Calculated properties

Crystal	Space group	Case	Functional	Density-of-states mass of the holes in HSE06 [mₑ]
RbPO3	P21/c	-	HSE06 with spin-orbit coupling where it matters, at 300 K	12.12
InGa2N3	Cmc21	-	HSE06 with spin-orbit coupling where it matters, at 300 K	2.06
CdZn2Te2S	Cmc21	-	HSE06 with spin-orbit coupling where it matters, at 300 K	0.52
BaCu2Te2	Pnma	-	HSE06 with spin-orbit coupling where it matters, at 300 K	0.44
ZnInAsSe	Pmn21	carriers: holes	HSE06 with spin-orbit coupling where it matters, at 300 K	0.88